Task: estimate the strained cells' levels (r²SCAN, without spin-orbit coupling) result for Cu2WO4 (space group P-1).
Answer: hole deformation potential 2.3 eV

Task: estimate the DFT (r2SCAN) result for Au6ZnSn (space group C2/m).
Answer: Re εr at 633 nm wavelength -16 and ε2 at 633 nm 13